{"formula": "FeMgPdPt", "sg": "#47", "xc": "PET-OMat-S (machine-learned potential)", "conventional cell volume (Z = 4) [Å³]": 240.3, "volume per atom [Å³]": 15.02}
{"formula": "ordered Si₀.₅Ge₀.₅S₂", "sg": "#88", "xc": "DFT-LDA", "conventional cell volume (24 atoms) [Å³]": 489.9}
{"formula": "AlW", "sg": "#227", "xc": "r²SCAN+D3(BJ)-ATM", "conventional cell volume (16 atoms) [Å³]": 238.7}
{"formula": "Y5ScGa2O2", "sg": "Amm2", "xc": "PET-OMAD-S (machine-learned potential)", "conventional cell volume (Z = 2) [Å³]": 395.6}